Q: What does r²SCAN give for SrAuO2 in No. 12?
A: The F_vib including zero-point energy at 50 K is 48 meV per atom, the F_vib including zero-point energy at 100 K is 44 meV per atom, the F_vib including zero-point energy at 200 K is 28 meV per atom, the F_vib including zero-point energy at 298 K is 4 meV per atom, the F_vib including zero-point energy at 600 K is -112 meV per atom and the F_vib including zero-point energy at 1000 K is -323 meV per atom.

Q: What does r²SCAN give for beta′-AgZn?
A: The F_vib including zero-point energy at 50 K is 20 meV per atom, the F_vib including zero-point energy at 100 K is 13 meV per atom, the F_vib including zero-point energy at 200 K is -15 meV per atom, the F_vib including zero-point energy at 298 K is -55 meV per atom, the F_vib including zero-point energy at 600 K is -220 meV per atom and the F_vib including zero-point energy at 1000 K is -499 meV per atom.

Q: What does r²SCAN+U give for MgZnMn2O6 in No. 146?
A: The F_vib including zero-point energy at 50 K is 76 meV per atom, the F_vib including zero-point energy at 100 K is 75 meV per atom, the F_vib including zero-point energy at 200 K is 69 meV per atom, the F_vib including zero-point energy at 298 K is 57 meV per atom, the F_vib including zero-point energy at 600 K is -15 meV per atom and the F_vib including zero-point energy at 1000 K is -164 meV per atom.

Q: What does r²SCAN+rVV10 give for Ag3NbTe4 in P-43m?
A: The F_vib including zero-point energy at 50 K is 20 meV per atom, the F_vib including zero-point energy at 100 K is 13 meV per atom, the F_vib including zero-point energy at 200 K is -16 meV per atom, the F_vib including zero-point energy at 298 K is -57 meV per atom, the F_vib including zero-point energy at 600 K is -225 meV per atom and the F_vib including zero-point energy at 1000 K is -507 meV per atom.

Q: What does r²SCAN+U give for SrVO(PO4) in C2/c?
A: The F_vib including zero-point energy at 50 K is 81 meV per atom, the F_vib including zero-point energy at 100 K is 80 meV per atom, the F_vib including zero-point energy at 200 K is 71 meV per atom, the F_vib including zero-point energy at 298 K is 56 meV per atom, the F_vib including zero-point energy at 600 K is -22 meV per atom and the F_vib including zero-point energy at 1000 K is -180 meV per atom.

Task: estimate the r²SCAN result for layered perovskite Sr2IrO4.
Answer: F_vib including zero-point energy at 50 K 51 meV per atom, F_vib including zero-point energy at 100 K 49 meV per atom, F_vib including zero-point energy at 200 K 35 meV per atom, F_vib including zero-point energy at 298 K 13 meV per atom, F_vib including zero-point energy at 600 K -94 meV per atom and F_vib including zero-point energy at 1000 K -293 meV per atom

Q: What does r²SCAN+rVV10 give for K4La3NpSe8 in R-3m?
A: The F_vib including zero-point energy at 50 K is 21 meV per atom, the F_vib including zero-point energy at 100 K is 15 meV per atom, the F_vib including zero-point energy at 200 K is -11 meV per atom, the F_vib including zero-point energy at 298 K is -48 meV per atom, the F_vib including zero-point energy at 600 K is -207 meV per atom and the F_vib including zero-point energy at 1000 K is -478 meV per atom.

Q: What does r²SCAN+rVV10 give for K3InP2 in No. 72?
A: The F_vib including zero-point energy at 50 K is 25 meV per atom, the F_vib including zero-point energy at 100 K is 20 meV per atom, the F_vib including zero-point energy at 200 K is -4 meV per atom, the F_vib including zero-point energy at 298 K is -39 meV per atom, the F_vib including zero-point energy at 600 K is -190 meV per atom and the F_vib including zero-point energy at 1000 K is -449 meV per atom.

Task: estimate the r²SCAN+U result for βII-Li2MnSiO4.
Answer: F_vib including zero-point energy at 50 K 83 meV per atom, F_vib including zero-point energy at 100 K 82 meV per atom, F_vib including zero-point energy at 200 K 76 meV per atom, F_vib including zero-point energy at 298 K 64 meV per atom, F_vib including zero-point energy at 600 K -6 meV per atom and F_vib including zero-point energy at 1000 K -152 meV per atom

Task: estimate the r²SCAN result for CaPdIn in No. 62.
Answer: F_vib including zero-point energy at 50 K 22 meV per atom, F_vib including zero-point energy at 100 K 16 meV per atom, F_vib including zero-point energy at 200 K -9 meV per atom, F_vib including zero-point energy at 298 K -46 meV per atom, F_vib including zero-point energy at 600 K -204 meV per atom and F_vib including zero-point energy at 1000 K -472 meV per atom

Task: estimate the r²SCAN result for hexagonal Fe3Sn.
Answer: F_vib including zero-point energy at 50 K 31 meV per atom, F_vib including zero-point energy at 100 K 27 meV per atom, F_vib including zero-point energy at 200 K 9 meV per atom, F_vib including zero-point energy at 298 K -20 meV per atom, F_vib including zero-point energy at 600 K -152 meV per atom and F_vib including zero-point energy at 1000 K -387 meV per atom

Q: What does r²SCAN give for Hf2ZrNi4Bi2Sb2 in No. 121?
A: The F_vib including zero-point energy at 50 K is 29 meV per atom, the F_vib including zero-point energy at 100 K is 25 meV per atom, the F_vib including zero-point energy at 200 K is 5 meV per atom, the F_vib including zero-point energy at 298 K is -26 meV per atom, the F_vib including zero-point energy at 600 K is -163 meV per atom and the F_vib including zero-point energy at 1000 K is -405 meV per atom.

Task: estimate the r²SCAN+rVV10 result for C10H16CdN6NiO2 in No. 15.
Answer: F_vib including zero-point energy at 50 K 206 meV per atom, F_vib including zero-point energy at 100 K 205 meV per atom, F_vib including zero-point energy at 200 K 198 meV per atom, F_vib including zero-point energy at 298 K 186 meV per atom, F_vib including zero-point energy at 600 K 131 meV per atom and F_vib including zero-point energy at 1000 K 21 meV per atom

Task: estimate the r²SCAN+rVV10 result for SrIn2Se2S2 in No. 66.
Answer: F_vib including zero-point energy at 50 K 28 meV per atom, F_vib including zero-point energy at 100 K 22 meV per atom, F_vib including zero-point energy at 200 K 0.0 meV per atom, F_vib including zero-point energy at 298 K -34 meV per atom, F_vib including zero-point energy at 600 K -180 meV per atom and F_vib including zero-point energy at 1000 K -434 meV per atom

Task: estimate the r²SCAN result for antiperovskite Dy3InN.
Answer: F_vib including zero-point energy at 50 K 30 meV per atom, F_vib including zero-point energy at 100 K 25 meV per atom, F_vib including zero-point energy at 200 K 3 meV per atom, F_vib including zero-point energy at 298 K -30 meV per atom, F_vib including zero-point energy at 600 K -174 meV per atom and F_vib including zero-point energy at 1000 K -424 meV per atom

Q: What does r²SCAN+U give for BaTm2NiO5 in No. 71?
A: The F_vib including zero-point energy at 50 K is 52 meV per atom, the F_vib including zero-point energy at 100 K is 50 meV per atom, the F_vib including zero-point energy at 200 K is 37 meV per atom, the F_vib including zero-point energy at 298 K is 16 meV per atom, the F_vib including zero-point energy at 600 K is -89 meV per atom and the F_vib including zero-point energy at 1000 K is -285 meV per atom.

Task: estimate the r²SCAN result for CaSeO3 in No. 14.
Answer: F_vib including zero-point energy at 50 K 64 meV per atom, F_vib including zero-point energy at 100 K 62 meV per atom, F_vib including zero-point energy at 200 K 51 meV per atom, F_vib including zero-point energy at 298 K 32 meV per atom, F_vib including zero-point energy at 600 K -61 meV per atom and F_vib including zero-point energy at 1000 K -241 meV per atom

Task: estimate the r²SCAN+rVV10 result for wurtzite MgTe in No. 186.
Answer: F_vib including zero-point energy at 50 K 28 meV per atom, F_vib including zero-point energy at 100 K 23 meV per atom, F_vib including zero-point energy at 200 K -1 meV per atom, F_vib including zero-point energy at 298 K -35 meV per atom, F_vib including zero-point energy at 600 K -183 meV per atom and F_vib including zero-point energy at 1000 K -439 meV per atom

Q: What does r²SCAN give for Ba7Ge(BO3)6 in No. 148?
A: The F_vib including zero-point energy at 50 K is 84 meV per atom, the F_vib including zero-point energy at 100 K is 81 meV per atom, the F_vib including zero-point energy at 200 K is 70 meV per atom, the F_vib including zero-point energy at 298 K is 51 meV per atom, the F_vib including zero-point energy at 600 K is -38 meV per atom and the F_vib including zero-point energy at 1000 K is -209 meV per atom.

Task: estimate the r²SCAN+rVV10 result for ZnGeF4 in No. 15.
Answer: F_vib including zero-point energy at 50 K 42 meV per atom, F_vib including zero-point energy at 100 K 39 meV per atom, F_vib including zero-point energy at 200 K 24 meV per atom, F_vib including zero-point energy at 298 K -1 meV per atom, F_vib including zero-point energy at 600 K -118 meV per atom and F_vib including zero-point energy at 1000 K -332 meV per atom

Q: What does r²SCAN+U give for ZnMnSi2O6 in No. 15?
A: The F_vib including zero-point energy at 50 K is 85 meV per atom, the F_vib including zero-point energy at 100 K is 84 meV per atom, the F_vib including zero-point energy at 200 K is 76 meV per atom, the F_vib including zero-point energy at 298 K is 62 meV per atom, the F_vib including zero-point energy at 600 K is -13 meV per atom and the F_vib including zero-point energy at 1000 K is -165 meV per atom.

Q: What does r²SCAN+rVV10 give for C7H5Br2O2Re in P21/m?
A: The F_vib including zero-point energy at 50 K is 167 meV per atom, the F_vib including zero-point energy at 100 K is 164 meV per atom, the F_vib including zero-point energy at 200 K is 154 meV per atom, the F_vib including zero-point energy at 298 K is 139 meV per atom, the F_vib including zero-point energy at 600 K is 68 meV per atom and the F_vib including zero-point energy at 1000 K is -68 meV per atom.

Q: What does r²SCAN give for SnWO4 in P21/c?
A: The F_vib including zero-point energy at 50 K is 63 meV per atom, the F_vib including zero-point energy at 100 K is 60 meV per atom, the F_vib including zero-point energy at 200 K is 48 meV per atom, the F_vib including zero-point energy at 298 K is 27 meV per atom, the F_vib including zero-point energy at 600 K is -73 meV per atom and the F_vib including zero-point energy at 1000 K is -260 meV per atom.

Q: What does r²SCAN+U give for AgFe(SeO4)2 in No. 12?
A: The F_vib including zero-point energy at 50 K is 69 meV per atom, the F_vib including zero-point energy at 100 K is 66 meV per atom, the F_vib including zero-point energy at 200 K is 54 meV per atom, the F_vib including zero-point energy at 298 K is 34 meV per atom, the F_vib including zero-point energy at 600 K is -62 meV per atom and the F_vib including zero-point energy at 1000 K is -244 meV per atom.

Q: What does r²SCAN+rVV10 give for Cs2AgAuCl6 in No. 139?
A: The F_vib including zero-point energy at 50 K is 21 meV per atom, the F_vib including zero-point energy at 100 K is 14 meV per atom, the F_vib including zero-point energy at 200 K is -16 meV per atom, the F_vib including zero-point energy at 298 K is -56 meV per atom, the F_vib including zero-point energy at 600 K is -224 meV per atom and the F_vib including zero-point energy at 1000 K is -506 meV per atom.

Task: estimate the r²SCAN result for α-Na3PO4 in No. 114.
Answer: F_vib including zero-point energy at 50 K 72 meV per atom, F_vib including zero-point energy at 100 K 71 meV per atom, F_vib including zero-point energy at 200 K 60 meV per atom, F_vib including zero-point energy at 298 K 42 meV per atom, F_vib including zero-point energy at 600 K -49 meV per atom and F_vib including zero-point energy at 1000 K -223 meV per atom

Task: estimate the r²SCAN result for Na2Zn2Si2O7 in No. 40.
Answer: F_vib including zero-point energy at 50 K 77 meV per atom, F_vib including zero-point energy at 100 K 75 meV per atom, F_vib including zero-point energy at 200 K 66 meV per atom, F_vib including zero-point energy at 298 K 50 meV per atom, F_vib including zero-point energy at 600 K -34 meV per atom and F_vib including zero-point energy at 1000 K -199 meV per atom

Task: estimate the r²SCAN result for orthorhombic KCdF3 in Pnma.
Answer: F_vib including zero-point energy at 50 K 35 meV per atom, F_vib including zero-point energy at 100 K 31 meV per atom, F_vib including zero-point energy at 200 K 12 meV per atom, F_vib including zero-point energy at 298 K -18 meV per atom, F_vib including zero-point energy at 600 K -150 meV per atom and F_vib including zero-point energy at 1000 K -384 meV per atom

Task: estimate the r²SCAN result for PrPt3B in No. 99.
Answer: F_vib including zero-point energy at 50 K 33 meV per atom, F_vib including zero-point energy at 100 K 28 meV per atom, F_vib including zero-point energy at 200 K 6 meV per atom, F_vib including zero-point energy at 298 K -26 meV per atom, F_vib including zero-point energy at 600 K -167 meV per atom and F_vib including zero-point energy at 1000 K -413 meV per atom

Q: What does r²SCAN give for Sr2RhRuO6 in No. 148?
A: The F_vib including zero-point energy at 50 K is 57 meV per atom, the F_vib including zero-point energy at 100 K is 56 meV per atom, the F_vib including zero-point energy at 200 K is 45 meV per atom, the F_vib including zero-point energy at 298 K is 26 meV per atom, the F_vib including zero-point energy at 600 K is -71 meV per atom and the F_vib including zero-point energy at 1000 K is -255 meV per atom.

Task: estimate the r²SCAN+rVV10 result for α-BeI2.
Answer: F_vib including zero-point energy at 50 K 33 meV per atom, F_vib including zero-point energy at 100 K 25 meV per atom, F_vib including zero-point energy at 200 K -1 meV per atom, F_vib including zero-point energy at 298 K -38 meV per atom, F_vib including zero-point energy at 600 K -192 meV per atom and F_vib including zero-point energy at 1000 K -454 meV per atom

Task: estimate the r²SCAN+U result for Sr3Mn2TiO9 in P-3m1.
Answer: F_vib including zero-point energy at 50 K 62 meV per atom, F_vib including zero-point energy at 100 K 61 meV per atom, F_vib including zero-point energy at 200 K 52 meV per atom, F_vib including zero-point energy at 298 K 36 meV per atom, F_vib including zero-point energy at 600 K -52 meV per atom and F_vib including zero-point energy at 1000 K -224 meV per atom